Calculated properties

GGA-PBEsol predicts that Li2SiSe3 in Cmc21, No. 36 has a conventional cell volume of 543.8 Å³, a number of formula units Z of 4 and a volume per atom of 22.66 Å³. r²SCAN predicts that the Mn-Co-In compound Mn3CoIn4 in P4/mmm, No. 123 has a conventional cell volume of 140.9 Å³ and a number of formula units Z of 1. r2SCAN+rVV10 predicts that the magnesium tin oxide Mg4SnO5 in C2/m, No. 12 has a unit cell volume (40 atoms) of 448.8 Å³. r²SCAN gives the neodymium iridium boride NdIr3B2 in P6/mmm, No. 191 a unit cell volume of 82.20 Å³ and a number of formula units Z of 1. PET-OMAD-S (machine-learned potential) predicts that WZ indium phosphide has a unit cell volume (Z = 2) of 101.7 Å³ and a volume per atom of 25.42 Å³. r2SCAN+D3(BJ) gives Sc3Se2P2 in C2/m, No. 12 a unit cell volume of 303.0 Å³ and a number of atoms in the cell of 14. r²SCAN predicts that the Ti-W-Nb-Ru compound TiWNb3Ru5 in Pm, No. 6 has a cell volume V (10 atoms) of 153.4 Å³. optB88-vdW predicts that HfZrSe2Te2 in C2/m, No. 12 has a unit cell volume (12 atoms) of 352.0 Å³. GGA-PBE predicts that CoNiAl2 in Fm-3m has a unit-cell volume of 190.9 Å³, a number of formula units Z of 4 and a volume per atom of 11.93 Å³. r²SCAN gives AgCuHgSiSe4 in I-4, No. 82 a unit-cell volume of 385.0 Å³, a number of atoms in the cell of 16 and a volume per atom of 24.06 Å³. HSE gives RbFeMo2O8 in P-3m1 a cell volume V of 216.2 Å³, a number of atoms in the cell of 12 and a volume per atom of 18.02 Å³. PET-OMAD-S (machine-learned potential) gives TiNb5Rh4Cu4Al2 in Fmm2, No. 42 a cell volume (64 atoms) of 942.7 Å³. r2SCAN+rVV10 gives Cd4BeTe5 in I-4 a volume of the conventional unit cell (Z = 2) of 634.8 Å³. r²SCAN gives AgAlTeS in Cc, No. 9 a unit cell volume (16 atoms) of 409.3 Å³. r2SCAN+rVV10 gives Ag3ReI2Cl6 in C2/m, No. 12 a unit-cell volume (24 atoms) of 615.6 Å³. RPBE predicts that B3 beryllium sulfide has a unit cell volume (Z = 4) of 119.7 Å³ and a volume per atom of 14.96 Å³. MACE-MPA-0 (machine-learned potential) gives NaScNb2O6 in P4/mmm a cell volume V of 127.8 Å³ and a number of formula units Z of 1. r²SCAN gives TaPt3 in P21/m a unit-cell volume of 249.4 Å³ and a number of atoms in the cell of 16. DFT-LDA gives InGaAsSb in P4mm, No. 99 a unit cell volume (4 atoms) of 98.82 Å³. r²SCAN gives the Ba-Ca-Pd compound BaCa2Pd in Cmcm, No. 63 a volume of the unit cell (16 atoms) of 580.0 Å³. r²SCAN predicts that wolframite-type magnesium tungstate has a volume of the unit cell (Z = 2) of 131.2 Å³. GGA-PBEsol gives HfRhPdZn in I-4m2 a volume of the conventional unit cell (Z = 2) of 121.6 Å³. GGA-PBEsol predicts that the scandium titanium nitride Sc3Ti5N8 in R-3m, No. 166 has a cell volume (hexagonal axes, 48 atoms) of 473.8 Å³. WC gives the sodium beryllium germanide NaBe2Ge2 in P4/nmm, No. 129 a volume of the unit cell of 154.3 Å³ and a number of atoms in the cell of 10.